- TiAs2O7 [#15]: DFT-r2SCAN total (electronic + ionic) dielectric constant 17
- BaSrB2S5 [#1]: DFT-r2SCAN total (electronic + ionic) dielectric constant 8
- BaBe3O4 [#190]: DFT-HSE06 total (electronic + ionic) dielectric constant 8
- scheelite-type RbReO4: DFT-r2SCAN total (electronic + ionic) dielectric constant 5
- ZnTiO3 [#2], +1% biaxial strain parallel to (001): DFT-PBEsol total (electronic + ionic) dielectric constant 20; vs expt.: unstrained ZnTiO3 (ilmenite, R-3): static permittivity = 21 (ceramic, microwave, about 10 GHz)
- Sr2Ga2Al2TeS7 [#8], +2.4% uniaxial strain parallel to [100]: DFT-r2SCAN total (electronic + ionic) dielectric constant 10
- In2GaAl3P6 [P3m1]: DFT-PBEsol (remark: doubtful) total (electronic + ionic) dielectric constant 12
- Be2ZnHgS4 [#111], +1% (001) biaxial strain, out-of-plane dimension fixed: DFT-r2SCAN total (electronic + ionic) dielectric constant 10